DFT results

[HLE17] Ca3SeC3 (P-6m2), (0001) biaxial strain, ε = -1%: calculated E_g (direct) = 2.306 eV